## KCu2TaSe4 (space group Ama2, orthorhombic)
r²SCAN+rVV10 results
formation energy from the elements: -0.8 eV/atom

## γ′-TiCo3
RPA@PBEsol results
remark: doubtful: it includes the strain energy of another functional's geometry
formation energy from the elements: -0.2 eV/atom

## Fe5B2Ga (space group I4/mcm, tetragonal)
SevenNet-l3i5 (machine-learned potential) results
formation energy from the elements: -0.3 eV/atom

## C9H8Cl2O (space group P21/c, monoclinic)
r²SCAN+rVV10 results
formation energy from the elements: -0.2 eV/atom

## Sr4SnAs (space group Cmcm, orthorhombic)
hybrid DFT (HSE06) results
formation energy from the elements: -0.7 eV/atom

## MgZrO3 (space group R-3)
r²SCAN+rVV10 results
formation energy from the elements: -3.4 eV/atom

## ZrIr2 (space group Fd-3m, cubic)
DFT-PBEsol results
formation energy from the elements: -0.7 eV/atom

## BaCuGa2 (space group R-3m, rhombohedral)
DFT (r2SCAN) results
formation energy from the elements: -0.4 eV/atom

## TlTbF4 (space group P3m1, trigonal)
DFT (r2SCAN) results
formation energy from the elements: -3.6 eV/atom

## LiZnCl3 (space group Cmc21)
HSE06+D3(BJ) results
remark: doubtful: it includes the strain energy of another functional's geometry
formation energy from the elements: -1.6 eV/atom

## SrLaZn2Si2 (space group P-3m1, trigonal)
SevenNet-l3i5 (machine-learned potential) results
formation energy from the elements: -0.6 eV/atom

## Sr2Au4ZnGa3 (space group P-4m2, tetragonal)
DFT (r2SCAN) results
formation energy from the elements: -0.6 eV/atom

## KAgTiBr6 (space group P-31c, trigonal)
r²SCAN+rVV10 results
formation energy from the elements: -1.2 eV/atom

## La5Sb4Te (space group Immm, orthorhombic)
r²SCAN+rVV10 results
formation energy from the elements: -1.6 eV/atom

## Hf3Zr2C2N3 (space group I4mm, tetragonal)
DFT-PBEsol results
formation energy from the elements: -1.6 eV/atom

## ScIn3S6 (space group P-4m2, tetragonal)
r²SCAN+rVV10 results
formation energy from the elements: -1.1 eV/atom